First-principles data

compound; space group; case; theory; remark; result
amorphous As31Ge12Sb9Se48; -; -; r²SCAN+rVV10; a learned potential made the glass; specific mass 4.60 g/cm3
ScHf4Ti; Amm2, orthorhombic; biaxially strained by -2.4% in the (100) plane; DFT (PBEsol); -; min. optical phonon freq. at Γ (imag. as negative) 84.87 1/cm
Mg4InSn; P4/mmm, tetragonal; -; DFT (r2SCAN); -; bulk resistivity times mean free path along the axis where the product is largest 28.5 ×10⁻¹⁶ Ω m²
MnHgTe2; R-3m, rhombohedral; (11-20) slab, thickness t = 7.6 Å; DFT (PBEsol); -; workfunction 4.49 eV